DFT results

Within DFT-r2SCAN, Al2RhFe (space group I4/mmm, No. 139) is found to have a resistivity times mean free path along worst axis of 23.1 ×10⁻¹⁶ Ω m².

Ba6Au3Sn (space group P21/m) was studied in DFT-r2SCAN, where its resistivity times mean free path along worst axis equals 93.3 ×10⁻¹⁶ Ω m².

Within DFT-r2SCAN, ordered Hf0.5Ti0.5Pd3 (space group P4/mmm, No. 123) is found to have a resistivity times mean free path along worst axis of 90.1 ×10⁻¹⁶ Ω m².

Al5Ba5Sb (space group P-6m2, No. 187) was studied in DFT-r2SCAN, where its resistivity times mean free path along worst axis equals 174 ×10⁻¹⁶ Ω m².

Within DFT-r2SCAN, CuMnZr6 (space group I4/mmm, No. 139) is found to have a resistivity times mean free path along worst axis of 19.2 ×10⁻¹⁶ Ω m² and a spin polarisation of current of -1 %.

Within DFT-r2SCAN, Mg3Au4Ga7 (space group C2/m) is found to have a resistivity times mean free path along worst axis of 21.5 ×10⁻¹⁶ Ω m².

Rh5LaCaAs2 (space group P4/mmm, No. 123) was studied in DFT-r2SCAN, where its resistivity times mean free path along worst axis equals 24.1 ×10⁻¹⁶ Ω m².

Mg2Pd2Pt3 (space group C2/m) was studied in DFT-r2SCAN, where its resistivity times mean free path along worst axis equals 19.2 ×10⁻¹⁶ Ω m².

Within DFT-r2SCAN, Pt9RhY2 (space group P4/mmm, No. 123) is found to have a resistivity times mean free path along worst axis of 27.0 ×10⁻¹⁶ Ω m² and a spin polarisation of current of 8 %.

Within DFT-r2SCAN, Al3Pu2Ge (space group R-3m, No. 166) is found to have a resistivity times mean free path along worst axis of 27.7 ×10⁻¹⁶ Ω m².

Within DFT-r2SCAN, AlTi2C (space group R3m, No. 160) is found to have a resistivity times mean free path along worst axis of 101 ×10⁻¹⁶ Ω m².

Cr4GeSiC2 (space group P-6m2) was studied in DFT-r2SCAN, where its resistivity times mean free path along worst axis equals 22.7 ×10⁻¹⁶ Ω m² and its spin polarisation of current equals -31 %.